Computed values

compound; symmetry; theory; result
W-Ni-Rh-Pt compound WNiRhPt₃; Cmcm; r2SCAN meta-GGA; "unsigned on-site spin magnetic moment (Ni, w/ SOC) 0.85 μB; unsigned on-site spin magnetic moment (Rh, w/ SOC) 0.19 μB"
thallium ytterbium sulfide (TlYbS₂); R3̄m; r2SCAN meta-GGA; unsigned on-site spin magnetic moment (Yb, w/ SOC) 0.63 μB